Within r2SCAN+rVV10 with HSE06 band edges, cubic ZnTe(110) with a rhombohedral KHoS2(10-14) overlayer (remark: 4f levels left out) is found to have a valence offset (film less substrate) of -1.20 eV and a conduction offset (film less substrate) of -0.05 eV.
Within r2SCAN+rVV10, CuAu(101)/litharge-structured SnO(001) is found to have a spacing of 2.30 Å.
Within rVV10, In4Se5S in Cm is found to have a formation energy of -0.50 eV per atom.
a Sr3IrO6(10-1) slab in P21/c (O termination above O and O, from the bulk band edges) was studied in r2SCAN, where its surface ionization energy equals 4.92 eV.